Within r²SCAN, the (11-20) surface of CaY2Te3 (space group P-3m1, no. 164) (d_slab = 10.9 Å) is found to have a vacuum work function of 2.78 eV.
Within GGA-PBEsol, a (110) film of Ti3V (about 11 Å thick, with Ta for the outermost Ti) is found to have a vacuum work function of 3.85 eV.